DFT results

RuMnHf<sub>2</sub> (Fm-3m), on the lattice of Ta2MnRu; PBEsol+DMFT; electronic specific heat coefficient C<sub>el</sub>/T: 15.592 mJ/(mol K²)
Co2FeGa (Fm-3m); r²SCAN, quasi-harmonic to first order, at constant pressure, with the electrons' part, if any; C<sub>P</sub> (r²SCAN, T = 300 K): 93.6 J/(mol K)
ScZnIn2 (Ama2); r²SCAN; energy above the convex hull: 86 meV per atom; atomization energy per atom: 2.88 eV atom⁻¹; DOS at E<sub>F</sub>: 0.31 per eV per atom; bare Sommerfeld coefficient: 2.96 mJ/(mol K²); crystallographic density D<sub>x</sub>: 6.86 g/cm³
BaFeB<sub>2</sub>O<sub>6</sub> (P-1); r²SCAN+U; heat capacity at 50 K and constant volume: 32 J/(mol K); heat capacity at 100 K and constant volume: 74 J/(mol K); heat capacity at 200 K and constant volume: 131 J/(mol K); heat capacity at 298 K and constant volume: 165 J/(mol K); heat capacity at 600 K and constant volume: 215 J/(mol K); heat capacity at 1000 K and constant volume: 235 J/(mol K)
a-Sb<sub>46</sub>Se<sub>54</sub>; r²SCAN+rVV10 (remark: a learned potential made the glass); S<sub>vib</sub> at T = 300 K: 5.48 k_B per atom; zero-point vibrational energy (ZPVE): 21.2 meV per atom
Ba3Fe2SnO9 (P-3m1); r²SCAN+U; energy above the convex hull: 51 meV per atom; DOS at E<sub>F</sub>: 0.18 per eV per atom; bare Sommerfeld coefficient: 6.5 mJ/(mol K²); crystallographic density D<sub>x</sub>: 6.69 g/cm³; energy of formation including the spin-orbit interaction: -2.270 eV atom⁻¹
Pt<sub>2</sub>Sc<sub>3</sub> (P-3m1); r²SCAN; energy above the convex hull: 0.0 meV per atom; atomization energy per atom: 5.85 eV atom⁻¹; DOS at E<sub>F</sub>: 0.50 per eV per atom; bare Sommerfeld coefficient: 5.85 mJ/(mol K²); crystallographic density D<sub>x</sub>: 8.59 g/cm³; energy of formation including the spin-orbit interaction: -1.151 eV atom⁻¹
Au5Al3 (Cm); r²SCAN; energy above the convex hull: 54 meV per atom; atomization energy per atom: 3.79 eV atom⁻¹; DOS at E<sub>F</sub>: 0.21 per eV per atom; bare Sommerfeld coefficient: 4.00 mJ/(mol K²); crystallographic density D<sub>x</sub>: 12.56 g/cm³; energy of formation including the spin-orbit interaction: -0.320 eV atom⁻¹
Ni<sub>2</sub>In co-doped with Zn (2 of 16 Ni sites) and Sb (2 of 8 In sites); r²SCAN; excess volume relative to the pure elements: -16.03 %; enthalpy of formation from the elements: -0.0895 eV/atom; decomposition energy (compound minus competing phases): 0.1065 eV/atom
PdBiYSe<sub>3</sub> (Cmcm); r²SCAN+rVV10; energy above the convex hull: 105 meV per atom; atomization energy per atom: 4.29 eV atom⁻¹; DOS at E<sub>F</sub>: 0.04 per eV per atom; bare Sommerfeld coefficient: 0.60 mJ/(mol K²); crystallographic density D<sub>x</sub>: 7.27 g/cm³; energy of formation including the spin-orbit interaction: -1.023 eV atom⁻¹
Ni<sub>2</sub>PuSrP<sub>2</sub> (P-3m1); r²SCAN; energy above the convex hull: 14 meV per atom; atomization energy per atom: 4.57 eV atom⁻¹; DOS at E<sub>F</sub>: 0.81 per eV per atom; bare Sommerfeld coefficient: 11.52 mJ/(mol K²); crystallographic density D<sub>x</sub>: 7.65 g/cm³; energy of formation including the spin-orbit interaction: -1.064 eV atom⁻¹
CoYSm (Immm), -0.5% biaxial strain in the (100) plane; PBEsol+DMFT; electronic specific heat coefficient C<sub>el</sub>/T: 10.176 mJ/(mol K²)